tetragonal Ni9ScV2 in P4/mmm, no. 123; r2SCAN meta-GGA; principal EFG component Vzz at the Sc site: -0.17 ×10²¹ V/m²; EFG asymmetry parameter η at the Sc site: 0.00; size of the Sc NMR quadrupolar coupling CQ: 0.887 MHz; highest Sc NQR frequency: 0.190 MHz; principal EFG component Vzz at the V site: 0.51 ×10²¹ V/m²; EFG asymmetry parameter η at the V site: 0.00
monoclinic AgBiMoO5 in C2/c, no. 15; r2SCAN meta-GGA; principal EFG component Vzz at the Ag site: -14.7 ×10²¹ V/m²; EFG asymmetry parameter η at the Ag site: 0.34; principal EFG component Vzz at the Bi site: -70.0 ×10²¹ V/m²; EFG asymmetry parameter η at the Bi site: 0.12; size of the Bi NMR quadrupolar coupling CQ: 714 MHz; highest Bi NQR frequency: 119 MHz
tetragonal BaCu4O17P4Ti in P4212, no. 90; r2SCAN+U; principal EFG component Vzz at the P site: 1.92 ×10²¹ V/m²; EFG asymmetry parameter η at the P site: 0.38
rhombohedral BaF6Ga in R-3m, no. 166; r2SCAN meta-GGA; principal EFG component Vzz at the Ba site: 7.25 ×10²¹ V/m²; EFG asymmetry parameter η at the Ba site: 0.00; size of the Ba NMR quadrupolar coupling CQ: 41.4 MHz; highest Ba NQR frequency: 20.7 MHz; principal EFG component Vzz at the Ga site: -1.73 ×10²¹ V/m²; EFG asymmetry parameter η at the Ga site: 0.00
triclinic C16H12BrN3S in P-1, no. 2; r2SCAN+rVV10; principal EFG component Vzz at the S site: 20.1 ×10²¹ V/m²; EFG asymmetry parameter η at the S site: 0.09; size of the S NMR quadrupolar coupling CQ: 33.7 MHz; highest S NQR frequency: 16.9 MHz; principal EFG component Vzz at the Br site: 74.0 ×10²¹ V/m²; EFG asymmetry parameter η at the Br site: 0.12
trigonal BiO6Ru2 in P-31m, no. 162; r2SCAN meta-GGA; principal EFG component Vzz at the Bi site: -12.8 ×10²¹ V/m²; EFG asymmetry parameter η at the Bi site: 0.00; size of the Bi NMR quadrupolar coupling CQ: 130 MHz; highest Bi NQR frequency: 21.7 MHz; principal EFG component Vzz at the Ru site: 2.89 ×10²¹ V/m²; EFG asymmetry parameter η at the Ru site: 0.00
Cu6Au2Zn in C2/m; r2SCAN meta-GGA; principal EFG component Vzz at the Zn site: -6.68 ×10²¹ V/m²; EFG asymmetry parameter η at the Zn site: 0.77; size of the Zn NMR quadrupolar coupling CQ: 19.7 MHz; highest Zn NQR frequency: 5.42 MHz
Ce2Rh6P in Fm-3m; r2SCAN meta-GGA; principal EFG component Vzz at the Ce site: 0.00 ×10²¹ V/m²; principal EFG component Vzz at the Rh site: -5.45 ×10²¹ V/m²; EFG asymmetry parameter η at the Rh site: 0.00; principal EFG component Vzz at the P site: 0.00 ×10²¹ V/m²
monoclinic CaO7P2Zn in P21/c, no. 14; r2SCAN meta-GGA; principal EFG component Vzz at the Ca site: 1.48 ×10²¹ V/m²; EFG asymmetry parameter η at the Ca site: 0.41; size of the Ca NMR quadrupolar coupling CQ: 1.46 MHz; highest Ca NQR frequency: 0.308 MHz; principal EFG component Vzz at the Zn site: 5.65 ×10²¹ V/m²; EFG asymmetry parameter η at the Zn site: 0.56
HfZrTiNiPd3As4 in Pm; r2SCAN meta-GGA; principal EFG component Vzz at the Ni site: 3.83 ×10²¹ V/m²; EFG asymmetry parameter η at the Ni site: 0.13; size of the Ni NMR quadrupolar coupling CQ: 15.0 MHz; highest Ni NQR frequency: 7.51 MHz
rhombohedral Li7NbO6 in R3, no. 146; r2SCAN meta-GGA; principal EFG component Vzz at the Nb site: -2.54 ×10²¹ V/m²; EFG asymmetry parameter η at the Nb site: 0.00; size of the Nb NMR quadrupolar coupling CQ: 19.7 MHz; highest Nb NQR frequency: 3.28 MHz
monoclinic BiSe2 in C2/m, no. 12; r2SCAN+rVV10; principal EFG component Vzz at the Bi site: -31.1 ×10²¹ V/m²; EFG asymmetry parameter η at the Bi site: 0.05; size of the Bi NMR quadrupolar coupling CQ: 317 MHz; highest Bi NQR frequency: 52.8 MHz